First-principles data

Compound; Space group; System; Theory; Remark; Result; measured
Zr2InB2; P-6m2; -; r²SCAN; -; "crystallographic density Dx 6.91 g/cm^3; E_hull (compound itself excluded from the hull) 1 meV per atom; E_coh per atom 6.04 eV per atom; N(EF) 0.25 per eV per atom"; -
tetragonal Sr₂Rh₄BiSb₃; P-4m2, tetragonal; -; r²SCAN; -; crystallographic density Dx 8.53 g/cm^3; -
norbergite-type Al₃BO₆; -; -; r²SCAN; -; "crystallographic density Dx 3.77 g/cm^3; E_hull (compound itself excluded from the hull) 15 meV per atom; E_coh per atom 6.53 eV per atom"; -
amorphous Sb₂₃Ag₁₅Ge₁₄Te₄₈; -; -; r²SCAN+rVV10; a learned potential made the glass; "dens. 6.230 g/cm^3; elastic modulus 28.723 GPa; average coordination number 3.457; average bond distance 2.827 angstrom; energy of formation ΔEf 0.029 eV per atom"; -
AlSi3O2N4H; Amm2; -; r²SCAN; -; "crystallographic density Dx 3.05 g/cm^3; E_hull (compound itself excluded from the hull) 125 meV per atom"; -
rhombohedral Sr₈As₂Te₅; R-3m, rhombohedral; -; r²SCAN+rVV10; -; "crystallographic density Dx 4.57 g/cm^3; E_coh per atom 4.07 eV per atom"; -
tetragonal ordered HgTe₀.₂Se₀.₈; I-4, tetragonal; -; r²SCAN+rVV10; -; "crystallographic density Dx 7.99 g/cm^3; E_hull (compound itself excluded from the hull) 23 meV per atom; E_coh per atom 1.91 eV per atom; N(EF) 0.01 per eV per atom"; -
orthorhombic TaIrSi; Pnma, orthorhombic; no spin; HSE; -; crystallographic density Dx 15.24 g/cm^3; -
tetragonal Tl₂Ag₂TiTe₄; P4₂/mcm, tetragonal; -; r²SCAN+rVV10; -; "crystallographic density Dx 6.94 g/cm^3; E_coh per atom 3.31 eV per atom"; -
amorphous Zn52In25Sn23 oxide; -; -; r²SCAN+rVV10; a learned potential made the glass; "dens. 6.200 g/cm^3; elastic modulus 102.790 GPa; average cation CN 4.913; average bond distance 2.057 angstrom; energy of formation ΔEf -1.666 eV per atom"; -
cubic YCu₆O₈Cl; Fm-3m, cubic; -; r²SCAN; -; "crystallographic density Dx 5.45 g/cm^3; E_hull (compound itself excluded from the hull) -27 meV per atom; E_coh per atom 4.50 eV per atom; N(EF) 0.11 per eV per atom"; -
monoclinic ordered CuGaTe₁.₅S₀.₅; C2, monoclinic; -; r²SCAN; -; "crystallographic density Dx 5.68 g/cm^3; E_hull (compound itself excluded from the hull) 30 meV per atom; E_coh per atom 3.31 eV per atom"; -
trigonal Sc₂TeO₆; P321, trigonal; -; r²SCAN; -; "crystallographic density Dx 4.88 g/cm^3; E_hull (compound itself excluded from the hull) -77 meV per atom; E_coh per atom 5.74 eV per atom"; -
beta-Si₃N₄; -; -; r²SCAN+rVV10; -; "crystallographic density Dx 3.21 g/cm^3; E_hull (compound itself excluded from the hull) -519 meV per atom; E_coh per atom 6.15 eV per atom"; "density = 3.2 g/cm³ (ceramic, hot-pressed, >95% Si3N4); Si3N4 (hexagonal): cohesive energy = 5.93 eV per atom (atomization energy from thermochemical data at 298 K)"
amorphous 54.3HfO₂–39.4ZrO₂–6.4Al₂O₃ (mol%); -; -; r²SCAN+rVV10; a learned potential made the glass; "dens. 7.450 g/cm^3; elastic modulus 151.827 GPa; average cation CN 6.302; average bond distance 2.094 angstrom; energy of formation ΔEf -3.655 eV per atom"; -
Ca2MgIrO6; P21/c; -; r²SCAN; -; "crystallographic density Dx 5.70 g/cm^3; E_hull (compound itself excluded from the hull) -42 meV per atom; E_coh per atom 5.31 eV per atom"; -
monoclinic ordered W₀.₅Mo₀.₅SeS; Pm, monoclinic; -; r²SCAN+rVV10; -; "crystallographic density Dx 7.20 g/cm^3; E_hull (compound itself excluded from the hull) 21 meV per atom"; -
trigonal Ca₁₂N; P-3m1, trigonal; -; GGA-PBEsol; -; "crystallographic density Dx 1.77 g/cm^3; N(EF) 1.13 per eV per atom"; -
orthorhombic Ag₂CoGe₂Te₅; Pca2₁, orthorhombic; -; r²SCAN+rVV10; -; "crystallographic density Dx 7.14 g/cm^3; E_hull (compound itself excluded from the hull) 52 meV per atom; E_coh per atom 3.25 eV per atom; N(EF) 0.08 per eV per atom"; -
rhombohedral Ac₂InWO₃N₃; R3, rhombohedral; -; r²SCAN; -; "crystallographic density Dx 9.83 g/cm^3; E_coh per atom 6.01 eV per atom"; -
HfW2; I4/mmm; -; r²SCAN; -; "crystallographic density Dx 17.28 g/cm^3; E_hull (compound itself excluded from the hull) 192 meV per atom; E_coh per atom 7.41 eV per atom; N(EF) 0.89 per eV per atom"; HfW2 (Cu2Mg type, Fd-3m): density = 17.03 g/cm³
amorphous 46Al₂O₃–54ZrO₂ (mol%); -; -; r²SCAN+rVV10; a learned potential made the glass; mass density ρm 4.22 g/cm^3; -
monoclinic Hg₂₄Cd₇CrSe₃₂; Cm, monoclinic; -; r²SCAN+rVV10; -; "crystallographic density Dx 7.40 g/cm^3; E_hull (compound itself excluded from the hull) 44 meV per atom; E_coh per atom 2.17 eV per atom; N(EF) 0.02 per eV per atom"; -
SrAg2GaS4; I-42m; -; r²SCAN; -; crystallographic density Dx 4.78 g/cm^3; -
GaAl3SbPAs2; Imm2; Imm2 order with 50% unlike pairs; HSE; -; "crystallographic density Dx 3.954 g/cm^3; avg. NN distance rNN 2.444 angstrom; a-axis length 8.126 angstrom; unit-cell edge length b 8.142 angstrom; cell length c 11.51 angstrom"; -
amorphous 24.2Y₂O₃–38.5HfO₂–37.3ZrO₂ (mol%); -; -; r²SCAN+rVV10; a learned potential made the glass; mass density ρm 6.69 g/cm^3; -
cubic Fe₁₂Pd₄N₃; Im-3m, cubic; -; r²SCAN; -; "crystallographic density Dx 8.51 g/cm^3; E_hull (compound itself excluded from the hull) 30 meV per atom; E_coh per atom 4.67 eV per atom; N(EF) 0.54 per eV per atom"; -
rhombohedral Pm₂SCl₂; R-3m, rhombohedral; -; rev-vdW-DF2; -; "crystallographic density Dx 5.09 g/cm^3; E_hull (compound itself excluded from the hull) -20 meV per atom; N(EF) 0.34 per eV per atom"; -
hexagonal SrCuGa; P6₃/mmc, hexagonal; -; r²SCAN; -; "crystallographic density Dx 5.147 g/cm^3; avg. NN distance rNN 2.778 angstrom; a-axis length 4.338 angstrom; cell length c 8.745 angstrom; ⟨d⟩ from the Ga site to its 3 NNs 2.505 angstrom"; -
monoclinic RbCrI₃; C2/m, monoclinic; -; HSE; -; "crystallographic density Dx 4.211 g/cm^3; avg. NN distance rNN 2.951 angstrom; a-axis length 13.93 angstrom; unit-cell edge length b 8.131 angstrom; cell length c 7.277 angstrom; angle between the a and c axes of the conventional cell 97.25 degrees"; -
tetragonal ScCu₂Si₂; I4/mmm, tetragonal; -; r²SCAN; -; "crystallographic density Dx 5.23 g/cm^3; E_hull (compound itself excluded from the hull) -35 meV per atom; E_coh per atom 4.76 eV per atom; N(EF) 0.20 per eV per atom"; -
trigonal Ag₃AsO₄; P-3m1, trigonal; -; r²SCAN; -; "crystallographic density Dx 6.53 g/cm^3; E_hull (compound itself excluded from the hull) 21 meV per atom; E_coh per atom 3.59 eV per atom"; Ag3AsO4 (P-43n): density = 6.657 g/cm³